[DFT (r2SCAN)] BaSrMnCu₂As₂O₂ [I4mm, tetragonal] (remark: has imaginary modes): most negative phonon frequency = -174 cm⁻¹, max. phonon frequency = 433 cm⁻¹
[DFT (r2SCAN)] KBa₂Os₃O₁₂ [R-3m, rhombohedral], Os-189 Moessbauer spectrometry: Os IS (vs. 189Ir source) = -1.19 mm/s
[r2SCAN+U+rVV10] Cr(SO₄)₂Cl [C2/m, monoclinic]: abs(CQ) for S = 7.02 MHz, highest S NQR frequency = 3.52 MHz, electric field gradient Vzz at Cl = 42.3 ×10²¹ V/m², EFG asymmetry parameter η at the Cl site = 0.48, abs(CQ) for Cl = 83.6 MHz, highest Cl NQR frequency = 43.4 MHz
[r2SCAN+rVV10] Ru₂Ni [I4/mmm, tetragonal], on the lattice of Ru2Pt: ρ0λ within the basal plane = 4.704 10⁻¹⁶ Ω m², out-of-plane (c-axis) ρλ product = 8.362 10⁻¹⁶ Ω m²
[r2SCAN+rVV10] Li₂SnI₆ [P-31m, trigonal]: me* in the ab plane = 0.51 m0, electron mass parallel to the c-axis = 0.57 m0
[DFT (r2SCAN)] K₃Ta₂AsS₁₁ (010) surface [Cc, monoclinic], S-terminated, with 2 K beneath: surface energy γ = 0.14 J/m^2
[hybrid DFT (HSE06)] EuZnCl₄ [I4₁/a, tetragonal]: theoretical direct gap Eg^dir = 3.36 eV
[DFT (r2SCAN)] alpha-germanium selenide: Fröhlich-model mass m* of valence-band holes = 1.3 m0, me* (Fröhlich model) = 0.44 m0
[DFT (r2SCAN)] GdScGe₂O₇ [C2, monoclinic]: NV (300 K) = 1.6e+20 cm⁻³, ΔE to next VB (same spin) = 0.08 eV, absolute VBM↑–VBM↓ separation = 0.06 eV
[r2SCAN+U+rVV10] Cs₃V₂Br₉ [P6₃/mmc, hexagonal]: root-mean-square displacement of cesium along the c axis at 298 K = 0.171 angstrom, rms thermal displacement of Cs atoms normal to the c axis at 298 K = 0.162 angstrom, root-mean-square displacement of vanadium along the c axis at 298 K = 0.132 angstrom, rms thermal displacement of V atoms normal to the c axis at 298 K = 0.131 angstrom, root-mean-square displacement of bromine along the c axis at 298 K = 0.156 angstrom, rms thermal displacement of Br atoms normal to the c axis at 298 K = 0.150 angstrom
[r2SCAN with HSE06 band edges] Ca₂Ge₇O₁₆ [P-4b2, tetragonal], point defect Cl_O, site 8i at 0.07 0.86 0.34, in the growth that favours it most: ΔEf(q = +1) with the Fermi energy at the VBM = -1.99 eV, ΔEf(q = -1) with the Fermi energy at the VBM = 6.28 eV
[Boltzmann equation in the hybrid HSE06] chalcopyrite MgSiP2 [I-42d], temperature: 300: mean phonon thermal conductivity at 300 K from Boltzmann transport with the HSE06 hybrid functional = 26.11 W/m-K, lattice thermal conductivity along the least conductive direction at 300 K (BTE, HSE06) = 25.37 W/m-K, max-to-min anisotropy ratio of the phonon thermal conductivity at 300 K from HSE06 BTE calculations = 1.04, avg. phonon linewidth/frequency (300 K, BTE, HSE06) = 0.59 %, relative coherence contribution to the lattice thermal conductivity at 300 K (BTE, HSE06) = 0.86 %
[DFT (r2SCAN)] BaHo₂O₄ [Pnma, orthorhombic]: per-atom electron population of the occupied Ba(5p) states = 5.9, occupied Ba 5p band center relative to the valence band maximum = -10.64 eV, per-atom electron population of the occupied Ho(5d) states = 1.3, occupied Ho 5d band center relative to the valence band maximum = -1.94 eV, per-atom electron population of the occupied O(2p) states = 5.1, occupied O 2p band center relative to the valence band maximum = -1.33 eV
[DFT (r2SCAN)] IrNiCu₄Ag [Cm, monoclinic]: mean atomic volume = 12.6 Å³ per atom
[r2SCAN+U] vanadium dioxide(A) [P4/ncc, tetragonal], at 600 K: Λ_median of heat-carrying phonons = 25 nm, median speed of heat-carrying phonons = 3.6 km/s, median lifetime of heat-carrying phonons = 5.0 ps
[DFT (r2SCAN)] Cu₄SeS₃ [Pmn2₁, orthorhombic]: PDOS(EF) of copper 3d orbitals per eV per atom of Cu = 0.57, PDOS(EF) of selenium 4p orbitals per eV per atom of Se = 1.02, PDOS(EF) of sulfur 3p orbitals per eV per atom of S = 0.81
[r2SCAN+rVV10 and r2SCAN] CuBe₂GaTe₄ [I-42m, tetragonal]: ν of the strongest IR band = 415 cm⁻¹, maximum IR mode intensity = 1174 km/mol, combined IR intensity of all vibrational modes = 2006 km/mol, wavenumber of the highest-lying longitudinal polar phonon = 482 cm⁻¹
[DFT (r2SCAN)] CaMg8Al4 [I4/mmm]: electric field gradient Vzz at Ca = -0.86 ×10²¹ V/m², EFG asymmetry parameter η at the Ca site = 0.00, abs(CQ) for Ca = 0.848 MHz, highest Ca NQR frequency = 0.182 MHz, electric field gradient Vzz at Al = 0.63 ×10²¹ V/m², EFG asymmetry parameter η at the Al site = 0.79
[DFT (r2SCAN)] MnAl₂Se₃S [P1, triclinic]: Pugh's ratio B/G = 1.86, longitudinal sound velocity = 4.35 km/s, vt = 2.44 km/s, Debye sound velocity vD = 2.71 km/s, Debye temp. = 279 K, minimal lattice thermal conductivity (k_min) = 0.61 W/m-K
[DFT (r2SCAN)] Ba₃Sc₄O₉ (02-27) surface [R-3, rhombohedral], terminated by Ba (out of Ba₃Sc₄O₇), with O, Ba₂Sc₄O₇ (out of Ba₃Sc₄O₇) and O beneath, from the bulk band edges: E_vac − E_VBM = 3.77 eV
[r2SCAN+SOC] MgSi₂B₁₂ [Pnma, orthorhombic], hole-type charge carriers: largest ratio of power factor to scattering time at 300 K = 13 ×10¹⁰ W/(m K² s), largest ratio of power factor to scattering time at 600 K = 25 ×10¹⁰ W/(m K² s), largest ratio of power factor to scattering time at 900 K = 36 ×10¹⁰ W/(m K² s)
[DFT (r2SCAN)] BaSr₂Ga₂Si₂ [Immm, orthorhombic]: imaginary dielectric function ε2 (interband only) at 0.5 eV = 7.5, imaginary dielectric function ε2 (interband only) at 0.75 eV = 5.8, imaginary dielectric function ε2 (interband only) at 1 eV = 7.4, imaginary dielectric function ε2 (interband only) at 1.25 eV = 8.7, imaginary dielectric function ε2 (interband only) at 1.5 eV = 10, imaginary dielectric function ε2 (interband only) at 2 eV = 13
[DFT (r2SCAN)] La₂Co₂GeSi [P4mm, tetragonal], point defect Geᵢ×, 24-atom cell: average DOS within approximately ±0.4 eV of the Fermi level = 0.619 states/eV per atom, spin polarization near the Fermi level = 4.38 %, total spin magnetic moment of the cell = 3.976 Bohr magnetons, largest atomic spin magnetic moment = 1.110 Bohr magnetons
[DFT (PBEsol)] UCo₂In [Fm-3m, cubic] (remark: doubtful): average DOS within approximately ±0.2 eV of the Fermi level = 1.519 states/eV per atom, largest atomic spin magnetic moment = 1.264 Bohr magnetons
[DFT (r2SCAN)] Sr₂Pd₄GaSb₃ [P-4m2, tetragonal]: wavelength of the reflectance dip = 430 nm, reflectance at the dip minimum = 23 %
[DFT (r2SCAN)] molybdenum(VI) oxide [Pna2₁, orthorhombic]: max. phonon frequency = 1029 cm⁻¹, DOS-weighted average phonon frequency ωav = 407 cm⁻¹, Debye temperature from the mean lattice vibrational frequency = 781 K, maximum phonon gap width Δω_max = 26 cm⁻¹, zero-point energy = 75.7 meV atom⁻¹, cV(298 K) = 0.501 kJ/(kg K); vs measured: MoO3 (Pnma): Debye temperature 340 K (calorimetric, specific heat)
[r2SCAN+rVV10] ZnPt₃O₈ [R-3m, rhombohedral]: reflectivity at 450 nm = 20 %, reflectivity at 550 nm = 19 %, reflectivity at 633 nm = 18 %, reflectivity at 650 nm = 18 %
[r2SCAN with HSE06 band edges] Zn₂GaPN₄ [I-4, tetragonal], point defect C_N: zero-phonon energy for electron capture at a centre of charge 0 = 2.35 eV, Franck–Condon relaxation energy on electron trapping by the 0 charge state = 0.57 eV, average phonon energy for electron capture in charge state 0 = 75 meV, Huang–Rhys factor (lower bound) for electron capture in the 0 charge state = 7.5, classical NMP barrier (e⁻ capture, initial charge state 0) = 1.40 eV, vertical emission energy for radiative electron capture by the 0 state = 1.78 eV
[DFT (r2SCAN)] Zr₃Pd₄Bi₄ [Pm, monoclinic]: dNN(Pd–Bi) = 2.68 angstrom, dNN(Zr–Pd) = 2.75 angstrom, dNN(Zr–Bi) = 3.02 angstrom
[DFT (PBEsol)] AgCu₃ [Cmmm, orthorhombic]: formation energy per atom = 0.10 eV/atom
[DFT (r2SCAN)] Eu2Pd2In [C2/c]: compression modulus = 63 GPa
[r2SCAN+rVV10] C₆H₁₂Cl₄Hg₂N₄ [Fddd, orthorhombic]: mean atoms-in-molecules (AIM) basin volume for Hg = 21.6 Å3, mean atoms-in-molecules (AIM) basin volume for C = 6.8 Å3, mean atoms-in-molecules (AIM) basin volume for N = 10.0 Å3, mean atoms-in-molecules (AIM) basin volume for H = 5.9 Å3, mean atoms-in-molecules (AIM) basin volume for Cl = 29.4 Å3